Compound  Symmetry  Case  Theory  Remark  Result  experiment
Mn2Br3F  C2/m  -  HSE06  -  calculated least direct gap 4.36 eV  -
triclinic C18H17FN2O  P-1  -  r²SCAN+rVV10  -  calculated least direct gap 2.80 eV  -
EuCdGeS4  Ama2  -  revPBE  -  calculated least direct gap 0.31 eV  band gap 2.5 eV (orthorhombic)
orthorhombic BaLaAsO  Pmc2_1  -  r²SCAN+rVV10  -  calculated least direct gap 0.82 eV  -
orthorhombic Tl2CuBrCl3  Immm  -  HSE06  -  calculated least direct gap 0.72 eV  -
zinc-blende AlP  F-43m  -  HSE06  -  calculated least direct gap 4.16 eV  smallest direct gap 3.62 eV (zincblende, 300 K, excitonic gap, photoluminescence)
hexagonal Ce4CuOS6  P6_3mc  -  HSE06  -  calculated least direct gap 0.28 eV  -
monoclinic RbTlO  C2/m  -  HSE06  -  calculated least direct gap 2.59 eV; calculated band gap with spin-orbit coupling 1.95 eV; calculated least direct gap with spin-orbit coupling 2.59 eV  -
Na3VB6O13  P212121  on the r2SCAN structure  DD-RSH-CAM  -  calculated least direct gap 8.07 eV  -
α-germanium(IV) nitride  -  -  HSE06  -  calculated least direct gap 3.85 eV  -
tetragonal CaSn4Te5  I4/mmm  -  HSE06  -  calculated least direct gap 0.55 eV  -
orthorhombic samarium orthoaluminate  Pnma  -  PBE0  4f levels left out  calculated least direct gap 7.11 eV; calculated band gap with spin-orbit coupling 7.07 eV  -
BiAl3Te6  P21/c  -  r²SCAN+rVV10  -  calculated least direct gap 2.01 eV  -
hexagonal Na6CoS4  P6_3mc  -  HSE06  -  calculated least direct gap 3.25 eV  -
rock-salt sodium fluoride  Fm-3m  -  optB86b-vdW  -  calculated least direct gap 6.33 eV  band gap 11.5 eV (approximate value)
trigonal NaCaLaH6  P3  -  HSE06  -  calculated least direct gap 4.49 eV; calculated band gap with spin-orbit coupling 4.06 eV  -